Calculations on Si₇C in I-42m, tetragonal with MACE-MPA-0 (machine-learned potential) yield a unit-cell volume (Z = 2) of 276.8 Å³ and a volume per atom of 17.30 Å³.
With optB88-vdW, we obtain for ZnPd₂In in Fm-3m, cubic a unit-cell volume (Z = 4) of 263.8 Å³.
Calculations on BaMgFe₄O₈ in P-31m, trigonal with hybrid DFT (HSE06) yield a unit-cell volume of 176.4 Å³ and a number of formula units Z of 1.
With DFT (r2SCAN), we obtain for Sr₃Ir₂O₉ in C2, monoclinic a unit-cell volume of 355.6 Å³ and a number of formula units Z of 2.
Calculations on CdZn5 in Cmmm with DFT (r2SCAN) yield a unit-cell volume of 188.6 Å³ and a number of formula units Z of 2.
With hybrid DFT (HSE06), we obtain for K2SiAsP in Ima2 a unit-cell volume of 572.2 Å³ and a number of atoms in the cell of 20.
With DFT (r2SCAN), we obtain for Ga₂SiS in I-42d, tetragonal a unit-cell volume of 344.3 Å³ and a number of formula units Z of 4.
With HSE06+D3, we obtain for alpha-lanthanum(III) sulfide a unit-cell volume of 477.4 Å³ and a number of formula units Z of 4.